Calculated properties

Task: estimate the r2SCAN meta-GGA result for the (100) surface of Y3Au4Ga7 (space group C2/m).
Answer: WF 3.81 eV

Q: What does r2SCAN+rVV10 give for trigonal SrTh2SnBiSb (space group P3m1)?
A: The theoretical density is 7.99 g/cc, the ΔE vs. competing phases is 28 meV/atom, the E_coh is 4.86 eV/atom and the electronic density of states at the Fermi level N(E_F) is 0.12 per eV per atom.